Q: What does r2SCAN give for interfacial F interstitial, TiSi(010) on Si(110) (1.59×10¹⁴ per cm²) (remark: another sort of site lies lower; the contact is strongly strained; an idealized interface; this method failed its lab check)?
A: The energy of an interstitial in bulk Si relative to the main interface site is 1.76 eV, the E(Si site, 1st atomic layer of Si) − E(main interface site) is -0.07 eV, the interstitial site energy at the interface, referenced to the main interface site is 0.00 eV, the ΔE(X_Si, interface) vs. main interface site is -0.01 eV, the energy of the interstitial configuration in the interior of the TiSi layer, measured from the primary interface site is 2.92 eV and the energy for Si-site substitution in the TiSi interior with respect to the main interfacial site is 2.06 eV.

Q: What does r2SCAN give for lanthanum impurity on the Si site at an abrupt Si(111)/SiO<sub>2</sub> interface (1.95×10¹⁴ per cm²) (remark: energies inside the insulator are largely the cost of charging the slab; a lone dopant may differ; an idealized interface; this method failed its lab check)?
A: The energy for O-site substitution in the SiO<sub>2</sub> interior with respect to the main interfacial site is 2.83 eV.